At the DFT (r2SCAN) level, Mg2PtZn (space group Cmcm) shows an energy of formation of -0.62 eV/atom.

At the r²SCAN+rVV10 with HSE06 band edges level, the In vacancy in In2AgAsS2 (space group I-4m2) (optimal growth conditions for forming the defect) (remark: further charges may be stable) shows a formation energy with Fermi level in mid gap of 2.51 eV.

According to r²SCAN+rVV10, thallium monotelluride (space group I4/mcm) has an electrons per atom (filled shells, Tl 6s) of 1.8, a band centre from the Fermi level (filled shells, Tl 6s) of -4.98 eV, an electrons per atom (filled shells, Tl 6p) of 1.2, an electrons per atom (filled shells, Te 5s) of 1.8, a band centre from the Fermi level (filled shells, Te 5s) of -10.69 eV and an electrons per atom (filled shells, Te 5p) of 4.1.

According to r²SCAN with HSE06 band edges, an Al substitutional on Mg in ordered CaMgGe0.5Si0.5 (space group P4mm) (optimal growth conditions for forming the defect) has a formation energy with Fermi level at valence band top (charge +1) of -0.11 eV and a formation energy with Fermi level at valence band top (charge 0) of 0.38 eV.